GFN1-xTB (tight binding) gives NiAs-type BeTe (P6_3/mmc) a unit cell volume of 71.12 Å³ and a number of atoms in the cell of 4.